Calculated properties

Within r²SCAN, Cd2SnGeP3As in Pc is found to have an energy relative to the P1 order of 49.31 meV/atom.